DFT-r2SCAN gives SrLaTa$_{2}$O$_{3}$N$_{3}$ (P1) a bulk modulus K of 168 GPa. DFT-r2SCAN gives TiRhP (Pnma) a volume per atom of 14 Å³/atom.